Computed values

Compound; Space group; Case; Functional; Remark; Result
Ni3Ga2S2; R-3m; -; r2SCAN; -; "unscreened Drude ħω_p 3.40 eV; unscreened plasma energy (minimum over polarisation directions) 3.17 eV; lowest plasmon frequency 19.58 eV; solar absorptance of an opaque sample 50 %; visible light transmittance of a 10 nm film 34 %; spectral width of the indefinite-permittivity range 0.00 eV"
CaBe2P2; P-3m1; -; r2SCAN; -; "ratio of bulk modulus to shear modulus 1.30; longitudinal elastic wave velocity (vl) 8.33 km/s; transverse wave speed cT 5.13 km/s; average sound velocity 5.66 km/s; Debye temperature (ΘD) 669 K; minimal lattice thermal conductivity (k_min) 1.6 W m⁻¹ K⁻¹"
InBiO₄; P2/c; -; HISS; -; atomic volume 12.6 Å3/atom
Sc₅Ge₀.₇₅Sn₂.₂₅; P6₃/mcm; random alloy; r2SCAN; -; formation enthalpy -0.78 eV per atom
FrMnF₃; R-3m; -; r2SCAN+U; -; "distance to the convex hull 9 meV/atom; crystal density 6.01 g/cc; DFT+SOC formation energy -2.963 eV per atom"
Fe₂MoO₄; C2/m; -; r2SCAN+U; -; "square root of the a-axis mean-square displacement of Fe at 298 K 0.071 angstrom; rms displacement of Fe along the b axis at 298 K 0.068 angstrom; Fe c-axis RMS displacement at 298 K 0.071 angstrom; square root of the a-axis mean-square displacement of Mo at 298 K 0.064 angstrom; rms displacement of Mo along the b axis at 298 K 0.060 angstrom; Mo c-axis RMS displacement at 298 K 0.065 angstrom"
La₂CoSi; R3m; -; BEEF-vdW; -; atomic volume 27.7 Å3/atom
ZrV₄Mn₅; P4/mmm; -; r2SCAN; may be wrong, to judge by measurements; "Curie temperature 2760 K; mean-field ordering temperature 3760 K; paramagnetic Curie temperature θp -5970 K; bandwidth of spin-wave excitations 889 meV"
Mg₂GaVO₆; R3; -; HSE06; -; electron effective mass 1.41 m_e
Y₂V₂O₇; P-1; -; r2SCAN+U; -; "vibrational free energy at 50 K 67 meV/atom; vibrational free energy at 100 K 66 meV/atom; vibrational free energy at 200 K 57 meV/atom; vibrational free energy at 298 K 40 meV/atom; vibrational free energy at 600 K -47 meV/atom; vibrational free energy at 1000 K -217 meV/atom"
beta-Si₃N₄; -; missing Si atom; HSE06; "v_Si(-4) may not be converged; v_Si can rearrange into a lower defect; shallow levels aren't counted"; most negative thermodynamically stable charge state -4 e
Ba₂Ag₂HfSe₅; C2/m; electrons; r2SCAN + spin-orbit coupling; The undoped crystal's own electrons and holes change the coefficient by 10 μV/K or more up to 10¹⁸ per cm³ at 600 K and up to 10¹⁹ at 900 K, and the second set's often at heavier doping and lower temperature too. Those values hang on the gap, and on giving electrons and holes the same relaxation time. r2SCAN usually makes a gap too narrow. HSE06 gives these bands a gap of 0.85 eV; "Seebeck coefficient at 900 K and a carrier concentration of 1e+18 cm⁻³ -100 μV K⁻¹; Seebeck coefficient at 900 K and a carrier concentration of 1e+19 cm⁻³ -287 μV K⁻¹; Seebeck coefficient at 900 K and a carrier concentration of 1e+20 cm⁻³ -206 μV K⁻¹; Seebeck coefficient at 900 K and a carrier concentration of 1e+21 cm⁻³ -46 μV K⁻¹"